Simulation summary

compound; symmetry; functional; unit cell volume (32 atoms) [Å³]; volume per atom [Å³]
Ti5FeGe2; Cmcm; GGA-PBEsol; 485.1; 15.16